Calculated properties

With DFT-r2SCAN, we obtain for the (100) surface plane of Cu6B12O25 (C2, #5) a specific surface energy of 1.73 J m⁻².
With DFT-r2SCAN, we obtain for the (110) surface of Ta3W4Mo (P4/mmm) (9.0 Å film) a specific surface energy of 3.18 J m⁻².
When SiC (hexagonal, P63mc) is measured, the mean surface energy is 3 J/m². Calculations on the (21-30) surface of 2H-SiC (P63mc) with r2SCAN+rVV10 yield a specific surface energy of 3.07 J m⁻².
With r2SCAN+U+rVV10, we obtain for the (510) surface of Mn2Ti2F15 (C2) (remark: may be polar) a specific surface energy of 0.46 J m⁻².
With DFT-r2SCAN, we obtain for the (010) surface plane of K2SrCd2O4 (C2/m, #12) (d_slab = 3.7 Å) a specific surface energy of 0.59 J m⁻².
Calculations on the (312) surface of TaNb6Ga (Pm-3) with DFT-r2SCAN yield a specific surface energy of 2.53 J m⁻².
Calculations on the (110) surface plane of Ce3TlO (Pm-3m, #221) with r2SCAN+rVV10 yield a specific surface energy of 1.24 J m⁻².
Calculations on the (011) surface of CsSbAsS4 (P-1) with r2SCAN+rVV10 yield a specific surface energy of 0.21 J m⁻².
With DFT-r2SCAN, we obtain for the (110) surface plane of Gd4GeO8 (Pnma, #62) (Gd termination above O, O, O, 2 O, Gd, GdO, Ge, GdO, O, O, GdO, Ge, GdO, Gd, 2 O, O, O, O, Gd, Gd, O, O, O, 2 O and Gd) a specific surface energy of 1.36 J m⁻².
With DFT-r2SCAN, we obtain for the (310) surface plane of yttrium borate (Cmcm, #63) (2 B termination above 2 O) a specific surface energy of 0.91 J m⁻².
With DFT-r2SCAN, we obtain for the (11-20) surface plane of CsZnAs (P-6m2, #187) (d_slab = 10.6 Å) a specific surface energy of 0.33 J m⁻².
Calculations on the (10-1) surface of Sr7Ga16CrTe16Se16 (P2) with DFT-r2SCAN yield a specific surface energy of 0.25 J m⁻².
Calculations on the (110) surface of LaAu2 (Imma) (3.9 Å film) with DFT-HSE06 (remark: doubtful: it includes the strain energy of another functional's geometry) yield a specific surface energy of 0.99 J m⁻².
Calculations on the (010) surface plane of SrMg2Ga2N4 (Cm, #8) with DFT-r2SCAN yield a specific surface energy of 1.67 J m⁻².
Calculations on the (100) surface of Ba3SrSb2O9 (P-1) with DFT-r2SCAN yield a specific surface energy of 1.00 J m⁻².
Calculations on the (11-22) surface plane of Ti5Si3N (P63/mcm, #193) with DFT-r2SCAN yield a specific surface energy of 2.10 J m⁻².
Calculations on the (11-20) surface of Ti4CoBe3 (R-3m) with DFT-r2SCAN yield a specific surface energy of 2.32 J m⁻².
With DFT-r2SCAN, we obtain for the (10-12) surface plane of Ce3Bi2S (P-3m1, #164) a specific surface energy of 0.54 J m⁻².
With DFT-r2SCAN, we obtain for the (110) surface plane of Cu2BeGeS4 (I-4, #82) a specific surface energy of 0.98 J m⁻².
Calculations on the (11-20) surface plane of CsTiO6I (P312, #149) (d_slab = 10.4 Å) with DFT-PBEsol yield a specific surface energy of 0.55 J m⁻².
Calculations on the (100) surface plane of BaRhGe3 (I4mm, #107) (BaRhGe3 termination above BaRhGe3) with DFT-r2SCAN yield a specific surface energy of 0.82 J m⁻².
Calculations on the (001) surface plane of AgS2 (Pa-3, #205) (d_slab = 15.3 Å) with DFT-r2SCAN yield a specific surface energy of 0.31 J m⁻².
With DFT-r2SCAN, we obtain for the (110) surface of PdCd4 (Im-3m) a specific surface energy of 0.78 J m⁻².
With DFT-r2SCAN, we obtain for the (112) surface plane of ordered CsSn0.5Ge0.5 (I-4c2, #120) a specific surface energy of 0.17 J m⁻².
With DFT-PBEsol, we obtain for the (112) surface plane of TiFeAl (Cmcm, #63) a specific surface energy of 2.29 J m⁻².
With DFT-r2SCAN, we obtain for the (-411) surface plane of Cd8InAl7Sb8Te8 (P1, #1) a specific surface energy of 0.42 J m⁻².
With PET-OMat-S (machine-learned potential), we obtain for the (100) surface plane of Y4Ru3Ni (I4/mmm, #139) (d_slab = 9.5 Å) a specific surface energy of 1.36 J m⁻².
With DFT-r2SCAN, we obtain for the (011) surface of SrAg2 (Imma) (ending in Ag over SrAg) a specific surface energy of 0.66 J m⁻².
Calculations on the (0001) surface plane of LiZrTe2 (P-3m1, #164) with r2SCAN+D4 yield a specific surface energy of 0.47 J m⁻².
With DFT-r2SCAN, we obtain for the (118) surface of Sr10Mg5W3Mo2O30 (I4/m) a specific surface energy of 1.32 J m⁻².
Calculations on the (20-1) surface plane of Cu3Al (C2/m, #12) with DFT-r2SCAN yield a specific surface energy of 1.59 J m⁻².
Calculations on the (53-4) surface plane of indium germanate (C2/m, #12) with DFT-r2SCAN yield a specific surface energy of 1.19 J m⁻².